DFT results

Crystal & Theory & Remark & Result \\
\hline
face-centered cubic Pt (100)/cubic ZrB$_{12}$ (100), lattice match 4 & r2SCAN+rVV10 & - & work of separation (WoS) 4.63 J m⁻²; shortest interatomic distance across the interface 2.07 Å; contact potential difference (CPD) 1.80 eV \\
tetragonal LaCuOSe (101)/monoclinic Lu$_2$SiO$_5$ (11$\bar{1}$) & r2SCAN+rVV10 & - & work of separation (WoS) 1.32 J m⁻²; shortest interatomic distance across the interface 2.12 Å; interface dipole -0.24 eV \\
tetragonal Mo$_2$B (101)/cubic MgPd (110) & r2SCAN+rVV10 & - & work of separation (WoS) 3.11 J m⁻²; shortest interatomic distance across the interface 2.43 Å; contact potential difference (CPD) -0.06 eV \\
Pm-3m AuZn(110) on Pna21 ZnSiN2(010) & r2SCAN+rVV10 & this method failed a lab check: work of separation & work of separation (WoS) 1.91 J m⁻² \\
Fm-3m CaF2(111) on R-3m Sr3V2O8(0001), fit 2 & r2SCAN+rVV10 & - & work of separation (WoS) 0.604 J m⁻²; shortest interatomic distance across the interface 2.29 Å; interface dipole 1.70 eV \\
hexagonal CdSe (10$\bar{1}$0)/cubic BaZrO$_3$ (100) & r2SCAN+rVV10 & - & work of separation (WoS) 0.641 J m⁻²; shortest interatomic distance across the interface 2.20 Å; interface dipole 2.52 eV \\
monoclinic Pt$_3$Si (10$\bar{1}$)/cubic ZnSe (110) & r2SCAN+rVV10 & this method failed a lab check: work of separation & work of separation (WoS) 1.21 J m⁻² \\
monoclinic Cu$_6$Sn$_5$ (001)/cubic InSb (110) & r2SCAN+rVV10 & this method failed a lab check: work of separation & work of separation (WoS) 1.01 J m⁻² \\
P63/mmc Ta2GaC(0001) on Pnma Mg2SiO4(101) & r2SCAN+rVV10 & this method failed a lab check: work of separation & work of separation (WoS) 1.75 J m⁻² \\
Cmcm ZrGe2(010) on Fm-3m Co(100) & r2SCAN+rVV10 & - & work of separation (WoS) 3.43 J m⁻²; shortest interatomic distance across the interface 2.35 Å; contact potential difference (CPD) 0.537 eV \\
P4mm PbTiO3(100) on F-43m BeSe(110) & r2SCAN+rVV10 & - & work of separation (WoS) 0.605 J m⁻²; shortest interatomic distance across the interface 1.51 Å; interface dipole -1.47 eV \\
tetragonal HfH$_2$ (101)/body-centered cubic Ra (110) & r2SCAN+rVV10 & - & work of separation (WoS) 1.02 J m⁻²; shortest interatomic distance across the interface 2.74 Å; contact potential difference (CPD) 1.41 eV \\
γ-KNO$_3$ (11$\bar{2}$0)/trigonal HfS$_2$ (0001) & r2SCAN+rVV10 & - & work of separation (WoS) 0.20 J m⁻²; shortest interatomic distance across the interface 3.04 Å; interface dipole 0.05 eV \\
hexagonal Hf$_2$S (0001)/cubic Ti$_2$C (111) & r2SCAN+rVV10 & - & work of separation (WoS) 4.77 J m⁻²; shortest interatomic distance across the interface 2.28 Å; contact potential difference (CPD) -0.769 eV \\
R-3m BaSiF6(10-10) on R-3c AlF3(01-12) & r2SCAN+rVV10 & - & work of separation (WoS) 0.696 J m⁻²; shortest interatomic distance across the interface 1.86 Å; interface dipole -1.88 eV \\
cubic RuAl (110)/tetragonal CuGaTe$_2$ (110) & r2SCAN+rVV10 & this method failed a lab check: work of separation & work of separation (WoS) 2.16 J m⁻² \\
cubic TiC (100)/tetragonal Nd$_2$O$_2$Te (103) & r2SCAN+rVV10 & this method failed a lab check: work of separation & work of separation (WoS) 0.96 J m⁻² \\
Fm-3m ScS(100) on Pmn21 Cu2ZnSiS4(010) & r2SCAN+rVV10 & this method failed a lab check: work of separation & work of separation (WoS) 0.541 J m⁻² \\
scheelite-type SrZnF$_4$ (001)/orthorhombic MoO$_3$ (100) & r2SCAN+rVV10 & - & work of separation (WoS) 0.54 J m⁻²; shortest interatomic distance across the interface 2.69 Å; interface dipole 0.27 eV \\
tetragonal Ga$_2$AsP (100) [zincblende (110)]/cubic Ge (110) & r2SCAN+rVV10 & - & interfacial separation energy per unit area 2.23 J m⁻²; shortest interatomic distance across the interface 2.37 Å; interface dipole -0.04 eV \\
W(110) on LaScO3(001) (orthorhombic perovskite structure) & r2SCAN+rVV10 & this method failed a lab check: a work of adhesion's change between two substrates & interfacial cleavage energy 2.01 J m⁻²; adhesion energy W$_{ad}$ (capped at twice the metal's surface energy) 2.01 J m⁻²; Young's contact angle 119 ° \\
C2/m CuAl(001) on Pm-3m YMg(100) & r2SCAN+rVV10 & - & work of separation (WoS) 3.05 J m⁻²; shortest interatomic distance across the interface 2.65 Å; contact potential difference (CPD) 1.42 eV \\
rhombohedral CsICl$_2$ (11$\bar{2}$0)/orthorhombic KO (110) & r2SCAN+rVV10 & - & work of separation (WoS) 0.57 J m⁻²; shortest interatomic distance across the interface 2.88 Å; interface dipole 1.27 eV \\
R-3m Ca2Pt3O8(0001) on Fm-3m ZrO2(111) & r2SCAN+rVV10 & - & work of separation (WoS) 0.51 J m⁻²; shortest interatomic distance across the interface 2.38 Å; interface dipole -0.48 eV \\